DFT results

According to r2SCAN, zinc metagermanate ilmenite has a formation energy of -1.76 eV atom⁻¹.

At the r2SCAN+rVV10 level, C4H10O3S (P21/c) shows a formation energy of -0.43 eV atom⁻¹.